Task: estimate the r²SCAN with HSE06 band edges result for Sb on Ge's site in Sr2MgGe2O7 (P-421m).
Answer: unpaired-spin count for q = +1 0.00, unpaired-spin count for q = 0 1 and unpaired-spin count for q = -1 0.00

Task: estimate the r2SCAN result for Cu3 Ni3 S8 (No. 166).
Answer: G 35.1 GPa, Young modulus 94.9 GPa, lateral contraction ratio ν 0.35, crystallographic density Dx 4.70 g cm⁻³, bulk modulus (K) 107 GPa and elastic anisotropy index Aᵁ 0.56

Q: What does r²SCAN+U give for Ce4CI2BrCl2 (C2/m) (remark: One compound that might be among its lowest competing phases, Ce10C4I15 (structure by analogy, space group P-1, with 29 atoms in its primitive cell), went uncalculated, so the energy above the hull may be too low)?
A: The convex hull distance ΔE_hull is 4 meV atom⁻¹.

Task: estimate the r2SCAN result for the 197Au Mössbauer spectrum of Au1 Cr2 S4 (No. 227).
Answer: Mössbauer quadrupole splitting of gold 0.00 mm/s

Q: What does r²SCAN+U give for CaCrF4 (I4/mcm)?
A: The Ca RMS displacement per axis at 298 K is 0.082 Å, the Cr RMS displacement per axis at 298 K is 0.088 Å and the F RMS displacement per axis at 298 K is 0.107 Å.

Q: What does PBEsol give for Au1 Ga4 Ru2 (No. 139)?
A: The lowest optical phonon frequency at Γ (imaginary shown as negative) is 28.24 1/cm.

Q: What does r2SCAN give for Re3CO (P-3m1)?
A: The crystallographic density Dx is 16.32 g cm⁻³, the signed distance to the hull of all other phases (positive above) is 95 meV atom⁻¹, the cohesive energy Ec is 7.07 eV atom⁻¹ and the electronic DOS g(EF) is 0.29 per eV per atom.

Task: estimate the r²SCAN+rVV10 result for Fm-3m Au(100) on Fm-3m CdO(100) (remark: this method failed a lab check: work of separation).
Answer: work of interfacial separation 1.27 J m-2

Q: What does rMS-RPBEl give for Mg2MoO5 (Cmcm)?
A: The E_f is -2.17 eV atom⁻¹.

Task: estimate the r2SCAN result for Cs2CaPd3F12 (R-3m).
Answer: EFG tensor eigenvalue Vzz for Cs 2.63 ×10²¹ V/m², EFG asymmetry parameter η at the Cs site 0.30, magnitude of CQ(Cs) 0.219 MHz, highest zero-field quadrupole resonance frequency of the Cs nuclei 0.046 MHz, EFG tensor eigenvalue Vzz for Ca 3.89 ×10²¹ V/m² and EFG asymmetry parameter η at the Ca site 0.12

Task: estimate the r2SCAN result for Gd2 In1 (No. 194).
Answer: magnetization 2.06 T and Fermi-level spin polarization 39 %

Q: What does r²SCAN+rVV10 give for a 2D slab of CdBr₂ (cadmium bromide) (No. 166) (2 ML)?
A: The cleavage energy Ecl is 0.21 J m-2.

Task: estimate the r²SCAN+U result for Co1 Fe3 O24 P6 Sb2 (No. 146).
Answer: magnetization 0.025 T

Q: What does r²SCAN+rVV10 give for C₉H₁₂ClN₃O₃Zn (No. 2)?
A: The convex hull distance ΔE_hull is 196 meV atom⁻¹, the cohesive energy Ec is 4.62 eV atom⁻¹ and the crystallographic density Dx is 1.79 g cm⁻³.

Task: estimate the r²SCAN+rVV10 result for Tl2InCl5 (C2/c).
Answer: convex hull distance ΔE_hull 18 meV atom⁻¹, cohesive energy Ec 3.10 eV atom⁻¹, crystallographic density Dx 5.19 g cm⁻³ and heat of formation with spin-orbit effects included -1.310 eV atom⁻¹

Task: estimate the HSE06 result for As4 Cu3 La3 (No. 220).
Answer: computed band-gap energy 0.90 eV

Q: What does r2SCAN give for Hf₃N₄ (hafnium(IV) nitride) (No. 166) (remark: without LO-TO splitting)?
A: The highest-frequency Γ mode without LO–TO splitting is 722 1/cm.

Q: What does r²SCAN+U+rVV10 give for C₂H₁₂Fe₂N₂O₁₀P₂ (No. 14)?
A: The convex hull distance ΔE_hull is 60 meV atom⁻¹ and the crystallographic density Dx is 2.62 g cm⁻³.

Q: What does r2SCAN give for ZnAl2SeTe3 (P1) (-1.5% uniaxial strain along [001])?
A: The lowest optical phonon frequency at Γ (imaginary shown as negative) is 66.05 1/cm, the ε∞ (isotropic average) is 6.922 and the orientationally averaged refractive index in the long-wavelength limit is 2.631.

Task: estimate the r2SCAN result for the (411) surface of Pd5Ag4 (I4/mmm).
Answer: E_surf 1.38 J m-2

Q: What does r²SCAN+rVV10 give for a neutral Cl monovacancy in NaNbCl₆ (sodium hexachloroniobate) (No. 14) (Wyckoff 4e, x = 0.11, y = 0.75, z = 0.0, chlorine-rich growth conditions)?
A: The unrelaxed E_form is 3.05 eV and the net magnetic moment change Δμ is 1 Bohr magnetons.

Task: estimate the r²SCAN+U result for Ba5 Mn4 Nd8 O21 (No. 87).
Answer: E_f -3.16 eV atom⁻¹

Task: estimate the PBEsol result for Al1 Ir2 Mn1 Y1 (No. 119) (remark: not the ground state).
Answer: lowest optical phonon frequency at Γ (imaginary shown as negative) 99.52 1/cm

Q: What does MACE-MPA-0 (machine-learned potential) give for Mg3ZnSe3Te (Pmm2)?
A: The bulk modulus K is 47 GPa.

Q: What does r²SCAN+DMFT at 600 K with a fixed double counting give for Fe4 Ir6 Sn8 Ta7 Ti1 (No. 160)?
A: The relative DMFT spectral weight of the magnetic ions at the poorer gap edge (taken as 0 for no gap or a gap set by a wide band) is 0.00 %.

Task: estimate the r2SCAN result for half-Heusler NbIrGe.
Answer: computed lowest direct bandgap 1.48 eV and computed band gap with SOC 0.82 eV

Q: What does r2SCAN give for FeSi-type AuBe?
A: The density of electronic states at εF is 0.27 per eV per atom.

Task: estimate the r2SCAN result for Li2SiB3 (R-3m).
Answer: bulk modulus K 65 GPa

Task: estimate the r2SCAN result for Al4 Hf1 Y1 (No. 216).
Answer: real part of the dielectric function at 633 nm 9.0 and imaginary dielectric function ε2(633 nm) 37

Q: What does r²SCAN+U give for Ni2 O5 Si1 (No. 2)?
A: The crystallographic density Dx is 4.23 g cm⁻³, the signed distance to the hull of all other phases (positive above) is 106 meV atom⁻¹ and the electronic DOS g(EF) is 0.06 per eV per atom.

Q: What does r²SCAN+U shifted to the HSE06 gap give for Fe1 O4 Rh1 Zn1 (No. 74)?
A: The n(0) is 2.33, the ε∞ is 5.43, the refractive index n (λ = 589 nm) is 2.48, the zero-frequency electronic birefringence Δn(0) is 0.056, the refractive-index anisotropy at 589 nm is 0.051 and the lowest photon energy with direct absorption coefficient α_dir ≥ 1 μm⁻¹ is 2.59 eV.

Q: What does r²SCAN and r²SCAN+rVV10 give for Mo1 S2 Se4 W2 (No. 156) (remark: signs depend on the cell's orientation)?
A: The electronic contribution to the Pockels coefficient r33 is 0.87 pm/V, the electronic contribution to the Pockels coefficient r22 is 0.12 pm/V, the electronic contribution to the Pockels coefficient r51 is -0.10 pm/V and the electronic contribution to the Pockels coefficient r13 is -0.04 pm/V.